First-principles data

r²SCAN+rVV10 with HSE06 band edges gives the Fm-3m BaSe (100)/P2/c GdTaO4 (001) interface (remark: 4f levels left out) a valence-band offset (BaSe minus GdTaO4) of 2.79 eV and a conduction-band offset (BaSe minus GdTaO4) of -0.14 eV.
r2SCAN predicts that Al3Cu2Ca2 (C2/m) has a CIELAB lightness of 80, a redness (a*) of 4, a CIELAB yellow-blue coordinate b* of 1 and a CIE 1976 a,b chroma of 4.
r2SCAN predicts that Pt3KO6 (Cmmm) has a saturation magnetisation μ_0M_s of 0.060 T and a spin polarization P at the Fermi energy of -44 %.
PBEsol+SOC gives Ta4Nb (I4/m) a maximum phonon energy of 25 meV.
r2SCAN predicts that VFe2Pt6 (Fmmm) has a V 3d orbital occupancy per atom of 3.8, a DOS-weighted average of E − E_F over occupied V 3d states of -2.48 eV, a Fe 3d orbital occupancy per atom of 6.5, a DOS-weighted average of E − E_F over occupied Fe 3d states of -3.74 eV, a Pt 5d orbital occupancy per atom of 9.0 and a DOS-weighted average of E − E_F over occupied Pt 5d states of -3.71 eV.
r²SCAN+rVV10 gives InRaP (Pnma) an imaginary part of the dielectric constant due to interband transitions at 3 eV of 12 and an imaginary part of the dielectric constant due to interband transitions at 5 eV of 6.3.
HSE06+SOC gives free holes in Rb6Si2O7 (P2_1/c) a Seebeck coefficient at 900 K and a carrier concentration of 1e+18 cm⁻³ of 775 uV/K, a Seebeck coefficient at 900 K and a carrier concentration of 1e+19 cm⁻³ of 577 uV/K, a Seebeck coefficient at 900 K and a carrier concentration of 1e+20 cm⁻³ of 378 uV/K and a Seebeck coefficient at 900 K and a carrier concentration of 1e+21 cm⁻³ of 179 uV/K.
r²SCAN+rVV10 predicts that the Pnma SnSe (100)/I4/mcm TlInTe2 (100) interface has a work of interfacial separation of 0.22 J m⁻², a closest atomic contact across the interface of 3.51 Å and an interface dipole barrier of -0.03 eV.